DFT results

Within DFT-r2SCAN, tetragonal Ga4CuPt3Ca2 (P-4m2, tetragonal) is found to have a states at Fermi level with spin-orbit coupling of 0.46 per eV per atom.
A neutral Te vacancy in VTe4 (Cccm) (30-atom cell) was studied in DFT-r2SCAN, where its mean outward shift of the defect site's first shell of neighbours equals -0.140 Å and its largest shift of a host atom equals 0.848 Å.
Within DFT-r2SCAN, monoclinic Ga2Y6O (P21/c, monoclinic) is found to have a log moment slope with log volume of 0.10 and a hydrostatic bulk modulus of 63.6 GPa.
An Al vacancy in triclinic AlK3As2 (P-1, triclinic) (Wyckoff position 2i (0.43, 0.28, 0.08)) was studied in DFT-HSE06 (remark: further charges may be stable), where its transition level above valence band (+1/-1) equals 0.66 eV and its transition level below conduction band (+1/-1) equals 0.50 eV.